First-principles data

| compound | symmetry | system | method | ΔH_sol(O on C site) [eV] | enthalpy of solution of O substituting for C at the solubility limit [eV] | relaxation volume of O on the C site [Å^3] |
|---|---|---|---|---|---|---|
| Sc₆Hf₁₅C₁₉ | P-3, #147 | isolated O solute atom | DFT-r2SCAN | -8.20 | -1.35 | -5.6 |